Calculated properties

Boltzmann equation in r2SCAN run on hexagonal Y₂BiSc₃O₉ [P6₃cm, hexagonal], temperature: 300 finished: r²SCAN-calculated mean κph at 300 K = 5.67 W/m·K, lattice thermal conductivity along the least conductive direction at 300 K (BTE, r2SCAN) = 5.21 W/m·K, ratio of largest to smallest principal lattice thermal conductivity at 300 K from the phonon Boltzmann equation at the r²SCAN level = 1.13, average frequency-normalised phonon broadening at 300 K at the r2SCAN level = 2.4 %, relative coherence contribution to the lattice thermal conductivity at 300 K (BTE, r2SCAN) = 11 %
Boltzmann equation in r2SCAN run on scheelite-type KTcO4 [I41/a], temperature: 300 finished: r²SCAN-calculated mean κph at 300 K = 0.92 W/m·K, lattice thermal conductivity along the least conductive direction at 300 K (BTE, r2SCAN) = 0.90 W/m·K, ratio of largest to smallest principal lattice thermal conductivity at 300 K from the phonon Boltzmann equation at the r²SCAN level = 1.03, mean fractional phonon linewidth at T = 300 K from r²SCAN Boltzmann transport calculations = 6.1 %, relative coherence contribution to the lattice thermal conductivity at 300 K (BTE, r2SCAN) = 25 %
Boltzmann equation in r2SCAN run on Al2UO6 [P-31m], temperature: 300 finished: r²SCAN-calculated mean κph at 300 K = 21.9 W/m·K
Boltzmann equation in r2SCAN run on monoclinic La₂AgSBr₅ [Pm, monoclinic], temperature: 300 finished: r²SCAN-calculated mean κph at 300 K = 0.70 W/m·K, lattice thermal conductivity along the least conductive direction at 300 K (BTE, r2SCAN) = 0.58 W/m·K, ratio of largest to smallest principal lattice thermal conductivity at 300 K from the phonon Boltzmann equation at the r²SCAN level = 1.47, mean fractional phonon linewidth at T = 300 K from r²SCAN Boltzmann transport calculations = 7.2 %, relative coherence contribution to the lattice thermal conductivity at 300 K (BTE, r2SCAN) = 31 %
Boltzmann equation in r2SCAN run on sulvanite-type copper tantalum sulfide [P4̄3m, cubic], temperature: 300 finished: r²SCAN-calculated mean κph at 300 K = 5.1 W/m·K, lattice thermal conductivity along the least conductive direction at 300 K (BTE, r2SCAN) = 5.05 W/m·K, ratio of largest to smallest principal lattice thermal conductivity at 300 K from the phonon Boltzmann equation at the r²SCAN level = 1.00, mean fractional phonon linewidth at T = 300 K from r²SCAN Boltzmann transport calculations = 2.4 %, relative coherence contribution to the lattice thermal conductivity at 300 K (BTE, r2SCAN) = 2 %